Simulation summary

Within r2SCAN+rVV10, Ca3BiN (110) (Pm-3m) with a Rh (110) (Fm-3m) overlayer is found to have a smallest cross-interface atomic separation of 2.10 Å and an interface dipole barrier of 2.69 eV. Within r2SCAN+rVV10, Bi2Te3 (0001) (R-3m) with a PtSe2 (0001) (P-3m1) overlayer is found to have a smallest cross-interface atomic separation of 3.47 Å. Within r2SCAN+rVV10, CdS (100) (F-43m) with a SrTiO3 (100) (Pm-3m) overlayer is found to have a smallest cross-interface atomic separation of 2.91 Å. Within r2SCAN+rVV10, Cu2ZnSnS4 (100) (I-4) with a Lu2WO6 (100) (P2/c) overlayer is found to have a smallest cross-interface atomic separation of 1.90 Å. Within r2SCAN+rVV10, Y2GeO5 (20-1) (C2/c) with a Ti2N (110) (P4_2/mnm) overlayer is found to have a smallest cross-interface atomic separation of 1.87 Å and an interface dipole barrier of 0.75 eV. Zr3GeO8 (001) (I-42m) with a NbSb2 (001) (C2/m) overlayer was studied in r2SCAN+rVV10, where its smallest cross-interface atomic separation equals 2.05 Å and its interface dipole barrier equals -0.30 eV. Within r2SCAN+rVV10, Si (100) (Fd-3m) with a Cu3VSe4 (100) (P-43m) overlayer is found to have a smallest cross-interface atomic separation of 2.40 Å. Within r2SCAN+rVV10, Co (100) (Fm-3m) with a CoAl (100) (Pm-3m) overlayer, coincidence cell 2 is found to have a smallest cross-interface atomic separation of 2.14 Å and a work function difference (CoAl minus Co) of -0.0600 eV. As2Te3 (100) (C2/m) with an AgLaOS (001) (P4/nmm) overlayer was studied in r2SCAN+rVV10, where its smallest cross-interface atomic separation equals 2.74 Å and its interface dipole barrier equals -0.11 eV. Within r2SCAN+rVV10, ZrSe3 (001) (P2_1/m) with a TiN (100) (Fm-3m) overlayer is found to have a smallest cross-interface atomic separation of 2.88 Å and an interface dipole barrier of -2.17 eV. Within r2SCAN+rVV10, Bi2Te3 (0001) (R-3m) with a LaGa2 (0001) (P6/mmm) overlayer is found to have a smallest cross-interface atomic separation of 3.28 Å. BeS (110) (F-43m) with a NdMg2 (110) (Fd-3m) overlayer was studied in r2SCAN+rVV10, where its smallest cross-interface atomic separation equals 2.63 Å and its interface dipole barrier equals -0.973 eV. PbTiO3 (100) (Pm-3m) with a Cr3C2 (001) (Pnma) overlayer was studied in r2SCAN+rVV10, where its smallest cross-interface atomic separation equals 1.97 Å and its interface dipole barrier equals 0.85 eV. SrTa2O6 (100) (Pnma) with a MoO2 (10-1) (P2_1/c) overlayer was studied in r2SCAN+rVV10, where its smallest cross-interface atomic separation equals 1.95 Å and its interface dipole barrier equals 2.08 eV. GeTe (110) (Fm-3m) with a CaTa4O11 (10-12) (P6_322) overlayer was studied in r2SCAN+rVV10, where its smallest cross-interface atomic separation equals 1.86 Å. Cu2O (110) (Pn-3m) with a BaF2 (110) (Fm-3m) overlayer was studied in r2SCAN+rVV10, where its smallest cross-interface atomic separation equals 2.08 Å. BaTiO3 (100) (Amm2) with a LaZn5 (10-10) (P6/mmm) overlayer was studied in r2SCAN+rVV10, where its smallest cross-interface atomic separation equals 2.10 Å and its interface dipole barrier equals -1.02 eV. Within r2SCAN+rVV10, Fm-3m Ag(110) on F-43m CdSe(110), fit 2 is found to have a smallest cross-interface atomic separation of 2.57 Å and an interface dipole barrier of -0.646 eV. ZnSb2O6 (100) (P4_2/mnm) with a Pd (111) (Fm-3m) overlayer was studied in r2SCAN+rVV10, where its smallest cross-interface atomic separation equals 2.01 Å and its interface dipole barrier equals -1.46 eV. Within r2SCAN+rVV10, Ag2O3 (010) (Fdd2) with a ZrSi (010) (Cmcm) overlayer is found to have a smallest cross-interface atomic separation of 1.65 Å and an interface dipole barrier of -1.56 eV. Within r2SCAN+rVV10, Zn2SnO4 (001) (Imma) [spinel (100)] with a TmMg (110) (Pm-3m) overlayer is found to have a smallest cross-interface atomic separation of 2.01 Å and an interface dipole barrier of -0.11 eV. CdSnAs2 (110) (I-42d) with a LaRh (111) (Cmcm) overlayer was studied in r2SCAN+rVV10, where its smallest cross-interface atomic separation equals 2.38 Å and its interface dipole barrier equals -1.46 eV. Cmcm HfGe2(010) on F-43m SiC(110) was studied in r2SCAN+rVV10, where its smallest cross-interface atomic separation equals 2.05 Å and its interface dipole barrier equals -0.41 eV. Ca2SiO4 (100) (Pnma) with a VB (111) (Cmcm) overlayer was studied in r2SCAN+rVV10, where its smallest cross-interface atomic separation equals 2.00 Å and its interface dipole barrier equals 2.71 eV. YScO3 (100) (Pnma) with a MnGa (001) (P4/mmm) overlayer was studied in r2SCAN+rVV10, where its smallest cross-interface atomic separation equals 2.03 Å. Cmcm ZrSi2(021) on C2/c Bi2Se3O10(100) was studied in r2SCAN+rVV10, where its smallest cross-interface atomic separation equals 1.62 Å and its interface dipole barrier equals -0.688 eV. Ba5Ta4O15 (0001) (P-3m1) with a Pt (111) (Fm-3m) overlayer was studied in r2SCAN+rVV10, where its smallest cross-interface atomic separation equals 2.71 Å and its interface dipole barrier equals 2.91 eV. SiO2 (101) (P4_32_12) with a ZrSe3 (101) (P2_1/m) overlayer was studied in r2SCAN+rVV10, where its smallest cross-interface atomic separation equals 2.06 Å. Mg2Si (110) (Fm-3m) with a MoO2 (100) (P2_1/c) overlayer was studied in r2SCAN+rVV10, where its smallest cross-interface atomic separation equals 1.73 Å and its interface dipole barrier equals 0.568 eV. Ca2ZnN2 (001) (I4/mmm) with a Zn (0001) (P6_3/mmc) overlayer was studied in r2SCAN+rVV10, where its smallest cross-interface atomic separation equals 2.01 Å and its interface dipole barrier equals 2.61 eV. Within r2SCAN+rVV10, SnSe (100) (Pnma) with a Nb3B4 (001) (Immm) overlayer is found to have a smallest cross-interface atomic separation of 2.69 Å and an interface dipole barrier of 0.591 eV. Within r2SCAN+rVV10, InGaAs2 (100) (P-4m2) [zincblende (110)] with a Bi2Ru2O7 (110) (Fd-3m) overlayer is found to have a smallest cross-interface atomic separation of 1.80 Å.